Simulation summary

## Zn2VO(PO4)2 [I4cm], Zn 2p3/2 core level
DFT-HSE06 results
core-level binding energy referenced to the VBM: 1017.42 eV

## B3 ZnO, O 1s core level
DFT-HSE06 results
core-level binding energy referenced to the VBM: 527.35 eV